Computed values

Crystal, Theory, Remark, Vibrational entropy at 300 K [k_B per atom], Zero-point energy [meV/atom]
amorphous Co45B34Fe21, DFT-r2SCAN, a learned potential made the glass, 2.60, 58.4
"amorphous silicon niobium lanthanum oxide (Nb/(Si+Nb+La) = 0.27, La/(Si+Nb+La) = 0.05)", r2SCAN+rVV10, a learned potential made the glass; the cells have voids, 2.00, 92.8